ordered Cd0.5Zn0.5P2 in Pc was studied in HSEsol, where its ΔH_f equals -0.21 eV/atom. Within HSE06 hybrid DFT, calcium tin oxide (Ca3Sn2O7) in I4/mmm (remark: doubtful: it includes the strain energy of another functional's geometry) is found to have a ΔH_f of -2.28 eV/atom. WO(PO4) in P212121 was studied in r²SCAN+U, where its ΔH_f equals -2.33 eV/atom. Within r2SCAN meta-GGA, SrMnAl4 intermetallic in Pmma is found to have a ΔH_f of -0.22 eV/atom.